Computed values

Ca2Pd4AgSb3 (space group P-4m2) by DFT (r2SCAN) -> elastic shear modulus 14.3 GPa, Young modulus 40.6 GPa, Poisson's ratio σ 0.42, ρ 7.45 g/cm³, B 86.1 GPa, elastic anisotropy (universal index) 0.82
MgHfAgB3 (space group P-3m1, no. 164) by DFT (r2SCAN) -> elastic shear modulus 98 GPa, Young modulus 239 GPa
Ag2Cu(SeO3)2 (space group C2/m, no. 12) by r²SCAN+rVV10 -> elastic shear modulus 13.2 GPa, Young modulus 35.9 GPa, Poisson's ratio σ 0.36, ρ 5.47 g/cm³, B 32.1 GPa, elastic anisotropy (universal index) 9.6
VPd6In (space group P4/mmm, no. 123) by DFT (r2SCAN) -> elastic shear modulus 61.4 GPa, Young modulus 165 GPa, Poisson's ratio σ 0.34, ρ 11 g/cm³, B 171 GPa, elastic anisotropy (universal index) 1.1
Ba2TiOF6 (space group Cc) by DFT (r2SCAN) -> elastic shear modulus 29.8 GPa, Young modulus 77.0 GPa, Poisson's ratio σ 0.29, ρ 4.89 g/cm³, B 61.6 GPa, elastic anisotropy (universal index) 0.29
Y2MgAl (space group P4/mmm, no. 123) by DFT (r2SCAN) -> elastic shear modulus 38.5 GPa, Young modulus 94.0 GPa, Poisson's ratio σ 0.22, ρ 3.78 g/cm³, B 56.0 GPa, elastic anisotropy (universal index) 2.1
Cr2MoF8 (space group C2/m, no. 12) by r²SCAN+U -> elastic shear modulus 29.3 GPa, Young modulus 77.8 GPa, Poisson's ratio σ 0.33, ρ 4.20 g/cm³, B 72.3 GPa, elastic anisotropy (universal index) 2.4
Y2Ru3Ga4 (space group Fmmm, no. 69) by DFT (r2SCAN) -> elastic shear modulus 37.9 GPa, Young modulus 102 GPa, Poisson's ratio σ 0.35, ρ 7.81 g/cm³, B 113 GPa, elastic anisotropy (universal index) 2.1
LiIn3As2S2 (space group P-4m2, no. 115) by r²SCAN+rVV10 -> elastic shear modulus 23 GPa, Young modulus 59 GPa
Cu4Au (space group C2/m, no. 12) by DFT (r2SCAN) -> elastic shear modulus 42.9 GPa, Young modulus 118 GPa, Poisson's ratio σ 0.38, ρ 11.7 g/cm³, B 158 GPa, elastic anisotropy (universal index) 2.5
Mg5Zn2In (space group I4/mcm, no. 140) by DFT (r2SCAN) -> elastic shear modulus 18.0 GPa, Young modulus 47.9 GPa, Poisson's ratio σ 0.33, ρ 3.68 g/cm³, B 46.4 GPa, elastic anisotropy (universal index) 0.19
NaMn6(P3O10)(P2O7)2 (space group P21/m) by r²SCAN+U -> elastic shear modulus 39.6 GPa, Young modulus 104 GPa, Poisson's ratio σ 0.32, ρ 3.52 g/cm³, B 91.8 GPa, elastic anisotropy (universal index) 0.54
Sc3SbTe2 (space group C2/c, no. 15) by r²SCAN+rVV10 -> elastic shear modulus 38.4 GPa, Young modulus 97.2 GPa, Poisson's ratio σ 0.27, ρ 5.62 g/cm³, B 69.4 GPa, elastic anisotropy (universal index) 1.5
RuP3O9 (space group P2_1/c, no. 14) by DFT (r2SCAN) -> elastic shear modulus 33.6 GPa, Young modulus 82.2 GPa, Poisson's ratio σ 0.22, ρ 2.86 g/cm³, B 47.4 GPa, elastic anisotropy (universal index) 0.63
Zn2CoTeO6 (space group C2/c) by r²SCAN+U -> elastic shear modulus 54.3 GPa, Young modulus 146 GPa, Poisson's ratio σ 0.34, ρ 5.97 g/cm³, B 153 GPa, elastic anisotropy (universal index) 0.80
Sr2Pt4Zn3Si (space group P-4m2, no. 115) by DFT (r2SCAN) -> elastic shear modulus 25.8 GPa, Young modulus 71.6 GPa, Poisson's ratio σ 0.39, ρ 10.2 g/cm³, B 104 GPa, elastic anisotropy (universal index) 0.82
Rh3PdZn4 (space group I4/mmm, no. 139) by DFT (r2SCAN) -> elastic shear modulus 78.2 GPa, Young modulus 206 GPa, Poisson's ratio σ 0.32, ρ 10.5 g/cm³, B 187 GPa, elastic anisotropy (universal index) 0.74
Ca2Sn3O8 (space group P6_3mc, no. 186) by DFT (r2SCAN) -> elastic shear modulus 38 GPa, Young modulus 103 GPa
Ba4Al3Si5 (space group P-6m2) by DFT (r2SCAN) -> elastic shear modulus 37.6 GPa, Young modulus 90.6 GPa, Poisson's ratio σ 0.21, ρ 3.91 g/cm³, B 50.6 GPa, elastic anisotropy (universal index) 0.05
Ti5NbBi2 (space group P-4m2, no. 115) by DFT (r2SCAN) -> elastic shear modulus 51.1 GPa, Young modulus 134 GPa, Poisson's ratio σ 0.31, ρ 8.27 g/cm³, B 115 GPa, elastic anisotropy (universal index) 0.95
Rb3Zr2I7 (space group C2/c) by r²SCAN+rVV10 -> elastic shear modulus 9 GPa, Young modulus 23 GPa
Cu2ZnHfS4 (space group I-42m, no. 121) by DFT (r2SCAN) -> elastic shear modulus 21.3 GPa, Young modulus 58.8 GPa, Poisson's ratio σ 0.38, ρ 5.26 g/cm³, B 80.3 GPa, elastic anisotropy (universal index) 0.66
ordered Hf0.75Zr0.25N (space group P6_3/mmc, no. 194) by DFT (r2SCAN) -> elastic shear modulus 174 GPa, Young modulus 430 GPa
Y4Hf5N10 (space group C2/m, no. 12) by DFT (r2SCAN) -> elastic shear modulus 136 GPa, Young modulus 333 GPa